DFT results

harmonic phonons in HSE06 (as a correction to r2SCAN's) predicts that Sr6CaSn(BO3)6 in R-3 has an average phonon frequency (HSE06) of 472 cm-1, a zero-point vibrational energy calculated with HSE06 of 87.8 meV atom⁻¹, a wavenumber of the softest cell-doubling phonon with the HSE06 hybrid functional (negative when imaginary) of 59 cm-1, a highest HSE06 phonon frequency of 1394 cm-1, a HSE06 rms displacement of Sr along one axis at 0 K of 0.0424 angstrom and a HSE06 mean force constant of Sr of 107.5 N/m.